First-principles data

* Sc₂BC₂ (No. 139): LDA cell volume V 112.7 Å³, number of atoms in the cell 10
* quartz-type germanium(IV) oxide: LDA unit cell volume 116.3 Å³, number of formula units Z 3
* Co₃Fe (No. 11): r2SCAN volume of the conventional unit cell (Z = 2) 89.44 Å³
* CrCePb₂O₆ (No. 14): r²SCAN+U volume of the conventional unit cell 279.4 Å³, number of atoms in the cell 20
* Al₄Ag₅ (No. 139): PET-OMat-S (machine-learned potential) cell volume (Z = 2) 303.8 Å³
* CuMoNbZr (No. 216): optB88-vdW volume of the unit cell (16 atoms) 274.0 Å³
* CuIr24O52 (C2/m): r2SCAN volume of the unit cell 1729 Å³, number of formula units Z 2
* SnAgLa₂ (No. 225): r²SCAN-L unit-cell volume (Z = 4) 473.4 Å³, volume per atom 29.59 Å³
* Ta₃Se (No. 223): HSE06 cell volume V 136.8 Å³, number of formula units Z 2
* lead monotelluride (No. 194): LDA volume of the conventional unit cell (4 atoms) 161.4 Å³, volume per atom 40.36 Å³
* Pt₂Co₂V (No. 63): r2SCAN conventional cell volume 263.8 Å³, number of atoms in the cell 20
* In₂ScYN₄ (No. 25): LDA volume of the conventional unit cell 98.05 Å³, number of atoms in the cell 8
* lutetium(III) fluoride (No. 221): PET-OMAD-S (machine-learned potential) volume of the conventional unit cell 79.69 Å³, number of formula units Z 1
* lithium metavanadate (No. 148): vdW-DF-cx cell volume (hexagonal axes) 293.0 Å³, number of atoms in the cell 30
* Sc₃InN₄ (No. 187): r2SCAN unit cell volume 110.5 Å³, number of formula units Z 1
* ordered Y₃Sc₀.₅In₀.₅N₄ (No. 12): r2SCAN conventional cell volume 448.4 Å³, number of atoms in the cell 32